## Pt(111)/AlN(11-20)
r2SCAN+rVV10 results
remark: this method failed a lab check: work of separation
work of separation: 2.93 J/m^2

## NaCl(100)/ZnTe(100)
r2SCAN+rVV10 results
work of separation: 0.238 J/m^2
shortest film–substrate distance: 2.59 angstrom
potential step due to the interface dipole: -1.35 eV

## Cmcm TiSi2(010) on P6222 NbSi2(10-11)
r2SCAN+rVV10 results
work of separation: 3.23 J/m^2
shortest film–substrate distance: 2.36 angstrom
work function of TiSi<sub>2</sub> minus that of NbSi<sub>2</sub>: -0.294 eV

## P-4m2 Ga2AsP(001) [zincblende (100)] on Fm-3m BaO(100)
r2SCAN+rVV10 results
work of separation: 1.22 J/m^2
shortest film–substrate distance: 1.91 angstrom
potential step due to the interface dipole: 3.06 eV

## Fm-3m NaCl(100) on I23 Bi12SiO20(110)
r2SCAN+rVV10 results
work of separation: 0.293 J/m^2
shortest film–substrate distance: 2.38 angstrom
potential step due to the interface dipole: 0.447 eV

## TiB(101)–Cu(111) interface
r2SCAN+rVV10 results
work of separation: 3.07 J/m^2
effective work of adhesion min(W<sub>sep</sub>, 2γ_metal): 3.07 J/m^2
Young–Dupré contact angle: 49 degrees
separation between the metal and substrate slabs: 1.61 angstrom

## Si-terminated RuSi(111)–TiN(001) interface
r2SCAN+rVV10 results
work of separation: 1.69 J/m^2
effective work of adhesion min(W<sub>sep</sub>, 2γ_metal): 1.69 J/m^2
Young–Dupré contact angle: 93 degrees
separation between the metal and substrate slabs: 1.77 angstrom

## R-3m Sb2Te3(0001) on I-42m Zr3GeO8(001)
r2SCAN+rVV10 results
work of separation: 0.34 J/m^2
shortest film–substrate distance: 3.25 angstrom
potential step due to the interface dipole: -0.19 eV

## Al(100)/SrPd<sub>2</sub>(111), lattice match 4
r2SCAN+rVV10 results
work of separation: 2.29 J/m^2
shortest film–substrate distance: 2.47 angstrom
work function of Al minus that of SrPd<sub>2</sub>: 1.53 eV

## Ga<sub>2</sub>Se<sub>3</sub>(010)/TbNiSb(110)
r2SCAN+rVV10 results
work of separation: 1.36 J/m^2
shortest film–substrate distance: 2.21 angstrom
potential step due to the interface dipole: 0.899 eV

## BiOCl(001)/Si(100)
r2SCAN+rVV10 results
work of separation: 0.253 J/m^2
shortest film–substrate distance: 2.74 angstrom
potential step due to the interface dipole: -0.909 eV

## Hf(10-10)/triclinic HfZrO<sub>4</sub>(001) [baddeleyite (001)]
r2SCAN+rVV10 results
remark: this method failed a lab check: work of separation
work of separation: 2.66 J/m^2